DFT results

* Ag6W3O8(TeO3)4 (space group C2/c), Sb on Te's site, site 8f at 0.23 0.37 0.65, in equilibrium with the phases into which the crystal would decompose: r2SCAN with HSE06 band edges (remark: further charges may be stable) formation energy with Fermi level in mid gap 0.75 eV
* K2AuBi (space group Cmcm), Si_Bi, 1-in-8 replacement: PBEsol net spin moment of the cell 1 μB, largest spin moment on one atom 0.177 μB